First-principles data

Calculations on a Fe3Mn3Si2(11-20) slab [R3m] with DFT-r2SCAN yield an O adsorption energy (r2SCAN) of -1.20 eV, a N adsorption energy (r2SCAN) of -0.88 eV and a nitrogen adsorption energy minus oxygen adsorption energy with the r2SCAN meta-GGA functional of 0.33 eV.
With DFT-r2SCAN, we obtain for AgAl3Mg2 [P6_3/mmc] a bulk resistivity times mean free path along the axis where the product is largest of 20.7 ×10⁻¹⁶ Ω m².
Calculations on PtSbSc2 [Amm2] with DFT-r2SCAN yield an optical dielectric constant (real part, 633 nm) of 14 and an absorptive part ε2 of the complex permittivity for 633 nm light of 20.
Calculations on the 121Sb Mössbauer spectrum of HfMoSb4 [Cm] with DFT-r2SCAN yield a ⟨δ⟩ relative to InSb of -0.01 mm/s.
Calculations on FeO8P2Zn2 [P-1] with r2SCAN+U yield an elastic constant C24 of -6.2 GPa, an elastic constant C25 of -10.4 GPa, an elastic constant C26 of -4.8 GPa, an elastic constant C34 of 1.7 GPa, an elastic constant C35 of -1.2 GPa and an elastic constant C36 of -2.3 GPa.
Calculations on GaPtTi [Cm] with DFT-r2SCAN yield a 3d orbital population per Ti atom (occupied states) of 2.8, a centroid of the occupied Ti 3d PDOS (E_VBM = 0) of -2.24 eV, a 5d orbital population per Pt atom (occupied states) of 8.8, a centroid of the occupied Pt 5d PDOS (E_VBM = 0) of -4.39 eV, a 4s orbital population per Ga atom (occupied states) of 1.3 and a centroid of the occupied Ga 4s PDOS (E_VBM = 0) of -6.86 eV.
With DFT-r2SCAN, we obtain for SrSn2Se3 [Immm] a cell volume per atom of 28.8 Å^3/atom.
Calculations on Ni8Y3Zr [R3m] with DFT-r2SCAN yield a cell volume per atom of 14.7 Å^3/atom.
Calculations on O10Sn4Ti [P-42_1m] with DFT-HSE06 yield a formation energy from the elements of -1.97 eV per atom.
With r2SCAN+U+rVV10, we obtain for FeO6Si2Zn [C2/c] a modulus of rigidity (G) of 53 GPa and a Young's modulus of 136 GPa.
With r2SCAN+rVV10, we obtain for Br2CaI2Rb2 [I4/mmm] a calculated bandgap of 4.54 eV.
With DFT-r2SCAN, we obtain for Mo substituting for Ta in Ta2WN3 [P31m] (1 in 12) (remark: doubtful: the cells may differ in a second way, such as a distortion that only some of them made, so their differences needn't come from the stated change) a ΔE_sub of 2.08 eV.
Calculations on RhTeY [F-43m] with r2SCAN + spin-orbit coupling (remark: The undoped crystal's own electrons and holes change the coefficient by 10 μV/K or more up to 10¹⁹ per cm³ at 900 K, and the second set's often at heavier doping and lower temperature too. Those values hang on the gap, and on giving electrons and holes the same relaxation time. r2SCAN usually makes a gap too narrow. HSE06 gives these bands a gap of 0.79 eV) yield a Seebeck coefficient at zero doping and T = 300 K of 73 μV K⁻¹, a Seebeck coefficient at zero doping and T = 600 K of 89 μV K⁻¹ and a Seebeck coefficient at zero doping and T = 900 K of 52 μV K⁻¹.
With DFT-HSE06, we obtain for Ge2NiPtSi2Zr4 [Cm] a calculated bandgap of 0.00 eV.
Calculations on BaPb2H2(CO3)2 [R-3m] with r2SCAN+rVV10 yield a net magnetization of 0.00 μB per atom.
Calculations on InNpO8Y2 [Cmmm] with DFT-r2SCAN yield an EFG tensor eigenvalue Vzz for Np of 33.1 ×10²¹ V/m² and an EFG asymmetry parameter η at the Np site of 0.86.